First-principles data

Ba2BiO4 (C2) / DFT-r2SCAN / formation energy relative to the convex hull: 0.0 meV/atom / atomisation energy per atom: 4.76 eV per atom / D_calc: 7.02 g/cm³ / ΔE_f with SOC: -2.165 eV per atom